formula & space group & theory & average electron velocity over the first 50 nm at 300 kV/cm [10⁷ cm/s] & electron drift velocity at 300 kV/cm [10⁷ cm/s] \\
\hline
ZnMgO$_2$ & P4/nmm & ensemble Monte Carlo (on r²SCAN's valleys corrected by HSE06) & 1.76 & 1.81 \\